{"compound": "TiMo₂AlC₂ MAX phase", "method": "r²SCAN", "formation energy from the elements [eV atom⁻¹]": -0.5}
{"compound": "LaYMo₂B₂N₂", "space_group": "P4mm", "method": "r²SCAN", "formation energy from the elements [eV atom⁻¹]": -1.0}